Zr3Se2Te4 (space group P-3m1, no. 164) by DFT-LDA => atomic volume 26.8 A^3/atom
Sr8Sb5Te (space group I-4, no. 82), neutral strontium monovacancy (site 2 of 2), 28-atom cell by DFT (PBEsol) => average DOS within approximately ±0.4 eV of the Fermi level 0.639 states/eV per atom
Ba2Rh (space group P42/mnm), (101) surface, 7.7 Å film by HSE06 hybrid DFT (remark: doubtful: it includes the strain energy of another functional's geometry) => γ_surf 0.39 J m⁻²
Ag2SnCl4 (space group I41/amd, no. 141) by r²SCAN+rVV10 shifted to the HSE06 gap => n_∞ 2.17, ε_inf 4.72, n(589 nm) 2.27, double refraction at long wavelengths 0.038, double refraction for 589 nm light 0.062, Abbe value 15